Calculated properties

According to r2SCAN+rVV10, BeZnTe<sub>2</sub> (P-4m2, No. 115) has a unit cell volume of 100.7 Å³ and a number of atoms in the cell of 4. According to r2SCAN+rVV10, CsPbSb (Cmc21) has a unit cell volume of 471.4 Å³ and a number of formula units Z of 4. At the MACE-MPA-0 (machine-learned potential) level, Al<sub>2</sub>NiTa (I-4m2, No. 119) shows a conventional cell volume (Z = 2) of 118.0 Å³. At the DFT-PBEsol level, SnCu<sub>2</sub>MgTe<sub>3</sub>Se (Cm, No. 8) shows a cell volume V of 444.7 Å³ and a number of atoms in the cell of 16. At the DFT-PBE level, TiHfSi<sub>2</sub>C<sub>4</sub> (P3m1, No. 156) shows a unit-cell volume (8 atoms) of 100.8 Å³. At the DFT-HSE06 level, Hf<sub>3</sub>GeO<sub>8</sub> (P2/c, No. 13) shows a volume of the conventional unit cell of 271.9 Å³ and a number of formula units Z of 2. At the DFT-PBEsol level, HgB2TiO6 (R-3) shows a cell volume (hexagonal axes) of 311.7 Å³, a number of atoms in the cell of 30 and a volume per atom of 10.39 Å³. At the DFT-PBEsol level, Nb2SiN (P4/mmm) shows a unit cell volume (Z = 1) of 54.73 Å³.